Calculations on cobalt nickel zinc carbide (Co4Ni2Zn2C) (P4/mmm) with optPBE-vdW (remark: another spin order may be lower) yield a total magnetic moment per formula unit of 3.82 μB.
Calculations on Ba2GeO4 (C2/m) with DFT-r2SCAN yield a total magnetic moment per formula unit of 0.00 μB.
Calculations on thallium niobium oxide (Tl3NbO4) (Ama2) with DFT-r2SCAN yield a total magnetic moment per formula unit of 0.00 μB.
With DFT-r2SCAN, we obtain for Zr6GeTa2O18 (C2/c) a total magnetic moment per formula unit of 0.00 μB.
With DFT-r2SCAN, we obtain for nickel boride (Ni5B3) (I4/mcm) a total magnetic moment per formula unit of 0.00 μB.
Calculations on strontium scandium sulfide (SrScS2) (R-3m) with DFT-r2SCAN yield a total magnetic moment per formula unit of 0.00 μB.
Calculations on Na3CrGe12Te16 (R3m) with DFT-r2SCAN (remark: the magnetic order is undecided) yield a total magnetic moment per formula unit of 0.00 μB.
With r2SCAN+SOC, we obtain for magnesium rhodium fluoride (MgRhF6) (R-3) a total magnetic moment per formula unit of 0.94 μB.
With MS-PBEl, we obtain for Mn2Co5Pt intermetallic (P4mm) (remark: another spin order may be lower) a total magnetic moment per formula unit of 16.29 μB.
With optB88-vdW, we obtain for MoSCl (P-1) a total magnetic moment per formula unit of 0.00 μB.
Calculations on lithium copper zinc silicide (Li4CuZnSi2) (I-42d) with DFT-r2SCAN yield a total magnetic moment per formula unit of 0.00 μB.
With OFR2, we obtain for CoPt4 (I4/m) a total magnetic moment per formula unit of 2.68 μB.
With r2SCAN+rVV10, we obtain for sodium palladium carbide (Na2PdC2) (P-3m1) a total magnetic moment per formula unit of 0.00 μB.
With DFT-PBEsol, we obtain for lanthanum platinum germanide (La2PtGe2) (I4_1md) a total magnetic moment per formula unit of 0.00 μB.
With DFT-r2SCAN, we obtain for strontium platinum titanium oxide (Sr6PtTi5O18) (P-3) a total magnetic moment per formula unit of 0.00 μB.
Calculations on nickel indium germanide (Ni9InGe2) (P4/mmm) with DFT-r2SCAN yield a total magnetic moment per formula unit of 1.38 μB.
Calculations on In2Sn2S5 (P21/m) with r2SCAN+rVV10 yield a total magnetic moment per formula unit of 0.00 μB.
Calculations on CoNiCu2 (P4mm) with vdW-DF-C09 (remark: another spin order may be lower) yield a total magnetic moment per formula unit of 2.00 μB.
With DFT-r2SCAN, we obtain for TiW3 intermetallic (Immm) a total magnetic moment per formula unit of 0.00 μB.
With DFT-r2SCAN, we obtain for sodium cerium titanium sulfide (Na2CeTiS4) (P2/m) a total magnetic moment per formula unit of 2.0 μB.
Calculations on ErZrCo2 intermetallic (Fm-3m) with DFT (LDA) yield a total magnetic moment per formula unit of 0.02 μB.
With r2SCAN+rVV10, we obtain for LiAs4O6I (P6/mmm) a total magnetic moment per formula unit of 0.00 μB.
Calculations on NdPd3H4 (Fm-3m) with r2SCAN+rVV10 (remark: 4f moments left out) yield a total magnetic moment per formula unit of 0.00 μB.
Calculations on vacancy-ordered double perovskite cesium hexabromopalladate(IV) with optB86b-vdW yield a total magnetic moment per formula unit of 0.00 μB.
With DFT-r2SCAN, we obtain for BeB10C4 (C2) a total magnetic moment per formula unit of 0.00 μB.
With DFT-r2SCAN, we obtain for AuSn2 intermetallic (Pa-3) a total magnetic moment per formula unit of 0.00 μB.
With DFT-r2SCAN, we obtain for Heusler TbPd2Sn (remark: 4f moments left out) a total magnetic moment per formula unit of 0.00 μB.
With DFT-r2SCAN, we obtain for strontium zinc germanide (SrZnGe) (P6_3/mmc) a total magnetic moment per formula unit of 0.00 μB.
Calculations on TiWBi intermetallic (P4/nmm) with DFT-r2SCAN (remark: the magnetic order is undecided) yield a total magnetic moment per formula unit of 0.3 μB.
With DFT-r2SCAN, we obtain for sodium lanthanum tin germanide (Na3La3SnGe2) (P-62m) a total magnetic moment per formula unit of 0.00 μB.
With DFT-r2SCAN, we obtain for NbMoAl6 intermetallic (P4/mmm) a total magnetic moment per formula unit of 0.00 μB.
With rVV10+SOC, we obtain for niobium cobalt selenide (NbCoSe2) (P-4m2) a total magnetic moment per formula unit of 0.38 μB.